Simulation summary

Within HSE06, MgRhSb (F$\bar{4}$3m) is found to have a volume of the conventional unit cell of 236.1 Å³ and a number of formula units Z of 4.
arsenopyrite-type FeAsTe was studied in PBEsol, where its volume of the unit cell equals 208.7 Å³ and its number of formula units Z equals 4.
Within r2SCAN, Mg13Se7S6 (R-3) is found to have a conventional cell volume (hexagonal axes) of 1494 Å³ and a number of atoms in the cell of 78.
In$_3$BN$_4$ (Cm) was studied in LDA, where its cell volume equals 200.4 Å³ and its number of atoms in the cell equals 16.
beta-MoGe2 (I4/mmm) was studied in WC, where its volume of the unit cell equals 89.64 Å³ and its number of atoms in the cell equals 6.
CaNiSi$_2$ (P6$_3$/mmc) was studied in HISS, where its unit-cell volume (8 atoms) equals 138.0 Å³ and its volume per atom equals 17.25 Å³.
cubic Laves phase HfMo$_2$ was studied in r2SCAN, where its conventional cell volume (Z = 8) equals 430.6 Å³ and its volume per atom equals 17.94 Å³.
Rb2NaCu2Br6 (C2/m) was studied in r2SCAN+U+rVV10, where its cell volume equals 688.6 Å³ and its number of atoms in the cell equals 22.
Within r2SCAN+rVV10, Al$_5$WCo$_4$ (P4/mmm) is found to have a cell volume V (Z = 1) of 119.6 Å³.
Within r2SCAN, Sc3In (Pm-3m) is found to have a conventional cell volume (4 atoms) of 92.64 Å³.
FeAlSe$_3$ (Cmc2$_1$) was studied in PBEsol, where its unit cell volume (Z = 4) equals 370.3 Å³ and its volume per atom equals 18.52 Å³.
Within r2SCAN+rVV10, LiCuIn$_2$Te$_4$ (I$\bar{4}$) is found to have a unit-cell volume of 497.1 Å³ and a number of atoms in the cell of 16.
GaAl$_2$As$_3$ (Immm) was studied in GFN1-xTB (tight binding), where its volume of the conventional unit cell (Z = 2) equals 209.9 Å³.
Fe$_2$BP$_3$O$_{12}$ (P6$_3$/m) was studied in r2SCAN+U, where its conventional cell volume equals 416.2 Å³ and its number of formula units Z equals 2.
Within r2SCAN+D3(BJ), wurtzite ZnSe is found to have a unit-cell volume of 88.83 Å³ and a number of atoms in the cell of 4.
Ba$_3$Cu$_2$Ga (P6$_3$/mcm) was studied in r2SCAN, where its unit cell volume equals 906.0 Å³, its number of atoms in the cell equals 24 and its volume per atom equals 37.75 Å³.
K6B2Sb3As (P1) was studied in PBEsol, where its cell volume (12 atoms) equals 412.1 Å³.
SrSn3 (Pm-3m) was studied in r2SCAN, where its conventional cell volume (4 atoms) equals 113.6 Å³.
Within SevenNet-0 (machine-learned potential), ZrTiVN$_3$ (P3m1) is found to have a volume of the unit cell (Z = 1) of 61.39 Å³.
WCrS2Se2 (P3m1) was studied in PET-MAD-S 1.6+D3(BJ) (machine-learned potential), where its cell volume V (6 atoms) equals 110.7 Å³.
Within r2SCAN+rVV10, CsPdTe (P21/c) is found to have a unit cell volume of 411.2 Å³ and a number of atoms in the cell of 12.
Ti$_2$RhPtGa$_2$ (P$\bar{6}$m2) was studied in SevenNet-l3i5 (machine-learned potential), where its unit-cell volume (Z = 1) equals 92.24 Å³ and its volume per atom equals 15.37 Å³.
ZnThTeO$_6$ (P312) was studied in r2SCAN+rVV10, where its volume of the unit cell equals 117.5 Å³ and its number of formula units Z equals 1.
SnHg$_4$S$_2$Te$_3$ (I4mm) was studied in PBEsol, where its unit cell volume equals 511.3 Å³ and its number of atoms in the cell equals 20.